According to r²SCAN, rhombohedral ZnIn2SnO6 in No. 146 has a formation energy of -1.77 eV/atom.

At the r²SCAN and r²SCAN+rVV10 level, monoclinic BaAg2GeSe2S2 in No. 5 shows a largest component of the Pockels tensor of 4.36 pm/V, a maximum electro-optic figure of merit n³r of 74.1 pm/V and a highest n³r normalized by the relative permittivity in the field direction of 5.99 pm/V.

According to r²SCAN+U+rVV10, triclinic TlIn2TiBr6 in No. 2 has a volume magnetization μ0M of 0.035 T.

At the r²SCAN level, the (100) surface of orthorhombic KTiW3Si8N16 in No. 38 shows a γ_surf of 0.28 J/m2.

According to PET-OMAD-S (machine-learned potential), Sr2RuGa in R3m (at 4.5 GPa) has a wavenumber of the lowest-lying optical phonon at the Brillouin zone centre (negative if imaginary) of 94.55 cm⁻¹.

According to r²SCAN+rVV10, Zn2Sn2SbP3 in C2 has a bulk modulus B of 67.9 GPa.

According to r²SCAN+rVV10, monoclinic Tl3Sc2VSe6 in No. 12 has a magnetic moment at the V site of 1.91 μ_B.

According to r²SCAN, trigonal B6P2AsSb3 in No. 156 (under biaxial strain of -2.4% in the (10-10) plane, other dimensions fixed) has an E_strain of 19.74 meV/atom and a mean in-plane normal stress in the tension-positive convention of -9.098 GPa.

At the r²SCAN+rVV10 level, trigonal GaSiSb in No. 143 shows a formation energy of -0.08 eV/atom.

According to r²SCAN, hexagonal Ta2BP in No. 194 has an interband ε2 at 3 eV of 14 and an interband ε2 at 5 eV of 14.

According to r²SCAN+rVV10, monoclinic PbCdI2Br2 in No. 12 has an E_hull of 30 meV/atom, a cohesion energy of 2.58 eV/atom, a mass density of 5.68 g cm⁻³ and a ΔHf (incl. SOC) of -0.809 eV/atom.

According to r²SCAN, B2 ZrRu in No. 221 has a modulus of rigidity of 89 GPa and an E of 231 GPa.

According to LAK, triclinic Au4TeSeS6 in No. 1 has a 50th-percentile optical transition energy of 4.104 eV.

According to r²SCANh, hexagonal Ga2BAs3O12 in No. 176 has a total magnetic moment per atom of 0.00 μ_B/atom.

According to r²SCAN, orthorhombic V3W3B4 in No. 38 has a mean atomic volume of 10.6 Å3/atom.

At the r²SCAN+U level, trigonal Ba3ZnPu2O9 in No. 164 shows a number of electrons in occupied 5f states per Pu atom of 4.7, a barycentre of the filled part of the Pu 5f band referenced to the valence band edge Ev of -1.52 eV, a number of electrons in occupied 2p states per O atom of 4.9 and a barycentre of the filled part of the O 2p band referenced to the valence band edge Ev of -2.14 eV.

At the rSCAN level, Ca replacing Y in hexagonal Laves phase YOs2 (25% Ca substitution) shows a mean density of states in a window of roughly ±0.4 eV centred on EF of 0.873 states/eV per atom.

According to r²SCAN with HSE06 band edges, an Al-on-Ga antisite defect in cubic GaAl3P4 in No. 215 (in the growth limit that most favours this defect) has a formation energy E_f of the defect with charge 0 for a Fermi level at the top of the valence band of -0.03 eV.

At the r²SCAN level, tetragonal Y2Pt4Ga3Si in No. 115 shows a real part ε1 of the complex permittivity for 633 nm light of -7.0 and an imaginary part of the dielectric function at 633 nm of 15.

According to r²SCAN+rVV10, orthorhombic Si3PCl in No. 29 has a mean atomic volume of 22.2 Å3/atom.

According to r²SCAN+U, tetragonal FePaGe2O8 in No. 119 has an E_hull of 127 meV/atom, a mass density of 6.37 g cm⁻³ and a ΔHf (incl. SOC) of -2.348 eV/atom.

According to r²SCAN+rVV10 with HSE06 band edges, C replacing Sb in tetragonal Ga4GeSb2Te in No. 121 (in the growth limit that most favours this defect) has a defect formation energy with EF halfway between the VBM and CBM of 1.75 eV.

When PbSe (Fm-3m) is measured, the zone-centre TO phonon is 44 cm⁻¹ (NaCl type, 77 K). According to SCAN, B1 PbSe (remark: too near zero to be told from an imaginary frequency; without LO-TO splitting) has an ω_max(Γ) of 15 cm⁻¹.

At the r²SCAN level, monoclinic SrGa2O4 in No. 14 shows an optical permittivity ε_opt of 3.17, a phonon contribution to the static permittivity of 6.70, a refractive index of 1.78, a n_max − n_min of 0.039, a reflectivity below the band gap of 0.079 and an electronic polarizability volume of 10.1 Å³ per formula unit.

According to r²SCAN, SrLaO2Br in Cmcm has a hole eff. mass (c direction) of 1.2 m₀ and a m*h,a of 1.7 m₀.

At the r²SCAN+U level, triclinic CoCr3P6Te2O24 in No. 1 shows a mean Bader atomic volume of cobalt of 9.9 Å3, a mean Bader atomic volume of chromium of 7.7 Å3, a mean Bader atomic volume of phosphorus of 2.9 Å3, a mean Bader atomic volume of tellurium of 20.0 Å3 and a mean Bader atomic volume of oxygen of 15.0 Å3.

According to r²SCAN, orthorhombic CrB2C2 in No. 58 has a total magnetic moment per atom of 0.00 μ_B/atom.

At the r²SCAN with HSE06 band edges level, interstitial O in CaZnO2 in Pna21 shows a N_unpaired (q = 0) of 0.00, a N_unpaired (q = -1) of 1 and a N_unpaired (q = -2) of 0.00.

At the HSE level, monoclinic PbCu2(TeO3)2Cl2 in No. 4 shows a calculated direct gap Eg^dir of 3.41 eV and a calculated Eg (with SOC) of 3.32 eV.

According to r²SCAN with spin–orbit coupling, p-type conduction in orthorhombic Sr3SiO in No. 74 (remark: The undoped crystal's own electrons and holes change the coefficient by 10 μV/K or more up to 10¹⁸ per cm³ at 600 K and up to 10¹⁹ at 900 K, and the second set's often at heavier doping and lower temperature too. Those values hang on the gap, and on giving electrons and holes the same relaxation time. r2SCAN usually makes a gap too narrow. HSE06 gives these bands a gap of 0.58 eV) has a thermopower S with 1e+18 carriers/cm³ at 600 K of 335 μV K⁻¹, a thermopower S with 1e+19 carriers/cm³ at 600 K of 310 μV K⁻¹, a thermopower S with 1e+20 carriers/cm³ at 600 K of 151 μV K⁻¹ and a thermopower S with 1e+21 carriers/cm³ at 600 K of 53 μV K⁻¹.

According to r²SCAN, the (10-10) surface of hexagonal Ti3N in No. 182 (top layer Ti2N, then Ti2N and, on the other side, top layer 2 Ti, then Ti2N) has an average surface formation energy of 2.39 J/m2 and an average isotropic surface stress (positive = tensile) of 1.7 N/m.

According to r²SCAN+rVV10 with HSE06 band edges, Mn replacing Al in tetragonal CaAl2Te4 in No. 125 (Wyckoff position 2c at (0.75, 0.25, 0)) has a (+1/0) defect level above the top of the valence band of 0.18 eV, a (+1/0) defect level below the bottom of the conduction band of 1.79 eV, a (0/-1) defect level above the top of the valence band of 0.57 eV and a (0/-1) defect level below the bottom of the conduction band of 1.40 eV.